Simulation summary

With r2SCAN+rVV10, we obtain for Na₂Pb₃ZrTe₆ (C2/m, monoclinic) a cell volume (24 atoms) of 765.1 Å³.
With r2SCAN, we obtain for La₂Au₃Ga (Pmm2, orthorhombic) a cell volume of 143.9 Å³, a number of atoms in the cell of 6 and a volume per atom of 23.98 Å³.
Calculations on Pd₃In₂Sn₃ (R3̄m, rhombohedral) with PET-OMAD-S (machine-learned potential) yield a cell volume (hexagonal axes, 24 atoms) of 479.2 Å³.
Calculations on MgHgTeSe (Pm, monoclinic) with WC yield a cell volume of 239.8 Å³ and a number of atoms in the cell of 8.
Calculations on Pt₃In₂ (Pmma, orthorhombic) with r2SCAN yield a cell volume of 185.0 Å³, a number of atoms in the cell of 10 and a volume per atom of 18.50 Å³.
With r2SCAN, we obtain for Y4CS3 (I4/mmm) a cell volume of 322.7 Å³, a number of formula units Z of 2 and a volume per atom of 20.17 Å³.
Calculations on EuCu₄Sn₂ (I4/mcm, tetragonal) with PBEsol yield a cell volume of 492.4 Å³ and a number of formula units Z of 4.
With LDA, we obtain for Al₈P₃As₅ (Pm, monoclinic) a cell volume of 342.8 Å³ and a number of atoms in the cell of 16.
Calculations on CsLiPb2 (Fd-3m) with PBE yield a cell volume of 2608 Å³ and a number of atoms in the cell of 64.
With r2SCAN+rVV10, we obtain for KPmTe4 (P4/nbm) a cell volume of 412.6 Å³ and a number of formula units Z of 2.
With PBEsol, we obtain for Y₃GaSe₆ (Cmc2₁, orthorhombic) a cell volume (Z = 4) of 1006 Å³.
Calculations on MgSiF₆ (Fm3̄m, cubic) with optB88-vdW yield a cell volume of 407.6 Å³ and a number of atoms in the cell of 32.
With PBEsol, we obtain for RbTlZn2Sb2 (P-3m1) a cell volume (Z = 1) of 181.6 Å³.
With r2SCAN+rVV10, we obtain for TaPO2N2 (Fdd2) a cell volume of 485.3 Å³ and a number of atoms in the cell of 48.
With r2SCAN, we obtain for AgPS₃ (C2/m, monoclinic) a cell volume (Z = 4) of 442.8 Å³.
Calculations on SrPd₂Sn₂ (I4/mmm, tetragonal) with r2SCAN yield a cell volume of 238.7 Å³, a number of formula units Z of 2 and a volume per atom of 23.87 Å³.
Calculations on Ba3P2 (P-3m1) with r2SCAN yield a cell volume (5 atoms) of 179.1 Å³.
Calculations on CaGdPt₂ (P4/mmm, tetragonal) with r2SCAN yield a cell volume (Z = 1) of 85.88 Å³ and a volume per atom of 21.47 Å³.
Calculations on CaMgGe (F4̄3m, cubic) with SevenNet-l3i5 (machine-learned potential) yield a cell volume (Z = 4) of 314.4 Å³.
Calculations on HfSnO4 (Cmmm) with PBEsol yield a cell volume (Z = 2) of 148.4 Å³.
With r2SCAN, we obtain for Y₂ZrO₅ (Pnma, orthorhombic) a cell volume (32 atoms) of 377.3 Å³ and a volume per atom of 11.79 Å³.
Calculations on CdLu₃N (Pm3̄m, cubic) with MACE-MPA-0 (machine-learned potential) yield a cell volume of 103.4 Å³ and a number of formula units Z of 1.
With r2SCAN, we obtain for ZnIn₂GeN₄ (I4̄2m, tetragonal) a cell volume of 214.1 Å³, a number of atoms in the cell of 16 and a volume per atom of 13.38 Å³.
Calculations on Tc₂AlSi (Fm3̄m, cubic) with PBE yield a cell volume of 216.0 Å³ and a number of formula units Z of 4.
With HSE06, we obtain for MgSb₄O₈ (P1̄, triclinic) a cell volume of 188.5 Å³, a number of atoms in the cell of 13 and a volume per atom of 14.50 Å³.
Calculations on MoCrSi₄ (Cmmm, orthorhombic) with r2SCAN yield a cell volume (12 atoms) of 150.8 Å³.
With r2SCAN+rVV10, we obtain for Ta₂MoCo (P4/mmm, tetragonal) a cell volume of 61.02 Å³ and a number of formula units Z of 1.
Calculations on MgZnTe2 (Pmc21) with PET-OMat-S (machine-learned potential) yield a cell volume of 256.7 Å³ and a number of formula units Z of 2.
Calculations on Tl2SrO4 (Pnma) with r2SCAN yield a cell volume of 406.6 Å³ and a number of formula units Z of 4.
With LDA, we obtain for Mg₂Cd₂S₃Se (Pmmm, orthorhombic) a cell volume of 152.5 Å³ and a number of formula units Z of 1.
Calculations on SrH₂ (Fm3̄m, cubic) with PET-OMAD-S (machine-learned potential) yield a cell volume of 193.6 Å³ and a number of atoms in the cell of 12.
With SevenNet-0 (machine-learned potential), we obtain for Y₂NiP (Amm2, orthorhombic) a cell volume (8 atoms) of 162.9 Å³ and a volume per atom of 20.37 Å³.